At the r²SCAN level, TmPt9Sn2 in P-3m1 shows an E_form of -0.65 eV/atom. According to r²SCAN, tetragonal Ir12RuFe3 in #123 has an E_form of -0.08 eV/atom. According to SCAN+rVV10, cubic ZrSr6O8 in #225 (at 2 GPa) has a calculated Eg of 4.31 eV. According to r²SCAN, orthorhombic AlInSr2S5 in #36 has a modulus of elasticity in shear of 20.4 GPa, a Young's modulus of elasticity of 54.1 GPa, a Poisson's coefficient ν of 0.32, a density ρ of 3.77 g/cm3, a bulk modulus −V(∂P/∂V) of 49.7 GPa and a Ranganathan–Ostoja-Starzewski anisotropy index of 4.8. At the MEAM (force field) level, hexagonal CSi3 in #187 (+0.75% (0001) biaxial strain) shows a mean atomic volume of 15.3 Å³ per atom. According to HSE, orthorhombic AuHI in #69 has a calculated Eg of 2.17 eV. At the r²SCAN+rVV10 level, trigonal TaLiCl6 in #162 shows an E_form of -1.74 eV/atom. At the r²SCAN level, tetragonal AlIr2Fe4Si in #115 shows an abs. cross section per particle volume (small sphere in water, 400–700 nm) of 15 μm²/μm³ and an abs. cross section per particle volume (small sphere in water, 700–1350 nm) of 5.2 μm²/μm³. At the DD-PBE0 level, RbYSe2 in R-3m shows a calculated Eg of 3.08 eV. According to r²SCAN+rVV10, cubic Sn4Li3CsBr12 in #204 has a minimum lithium–bromine bond distance d_min of 2.68 angstrom, a minimum tin–bromine bond distance d_min of 2.95 angstrom and a minimum cesium–bromine bond distance d_min of 3.93 angstrom. At the r²SCAN+rVV10 level, orthorhombic Sn3MnAg8Te4S8 in #42 shows a modulus of elasticity in shear of 10 GPa and a Young's modulus of elasticity of 29 GPa. At the r²SCAN level, ferroelastic K3NaSe2O8 shows an E_form of -1.54 eV/atom.